According to SCAN, TiNi$_2$P$_2$ in I4/mmm, No. 139 (constrained to the ScNi$_2$P$_2$ lattice) has an electronic DOS in a window of about ±0.2 eV centered on the Fermi energy of 0.413 states/eV per atom.
At the r2SCAN+U level, Na2FeGeCl6 in P1 shows an effective mass of electrons at an angle of 25° to [1−11] of 3.8 mₑ, an electron effective mass m$_e$* (13° off the b-axis) of 6.8 mₑ and an electron effective mass m* along a direction tilted 15° from the reciprocal axis a* of 8.8 mₑ.
At the r2SCAN+rVV10 level, Cs$_2$SmYS$_4$ in P2/m, No. 10 shows a m$_e$*[010] of 0.47 mₑ, an electron m* at 4° relative to the a axis of 0.48 mₑ and an electron effective mass at 4° from the normal to the ab plane of 0.59 mₑ.
According to r2SCAN+rVV10 with HSE06 band edges, the orthorhombic LaFeO$_3$(100)/cubic ZnS(110) interface has a ΔE$_v$ (LaFeO$_3$ relative to ZnS) of -1.10 eV and a ΔE$_c$ (LaFeO$_3$ relative to ZnS) of -0.842 eV.
According to PET-OMat-S (machine-learned potential), PtPdSi$_2$ in R3m, No. 160 has a Voigt–Reuss–Hill shear modulus of 18.94 GPa, a Young's modulus (Voigt–Reuss–Hill average) of 54.42 GPa, a relative energy E$_{rel}$ (reference: Fm-3m structure) of -58.37 meV/atom and a ν (Hill average) of 0.436.
At the DFT-r2SCAN level, LiAg$_3$O$_2$ in Ibam, No. 72 (calculated at 300 K) shows a median heat-carrier speed in the most thermally conductive direction of 1.6 km/s and a median relaxation time τ of the heat carriers in the direction of maximum thermal conductivity of 3.2 ps.
According to r2SCAN+U, Na2NiF4 in Pbca has a volume per atom of 12 A^3/atom.
At the BEEF-vdW level, a neutral Sn interstitial in Ag$_4$GaSn in C2/m, No. 12 (24-atom supercell, elemental reference states) (remark: doubtful: it includes the strain energy of another functional's geometry) shows a formation energy E$_f$ of 2.1 eV.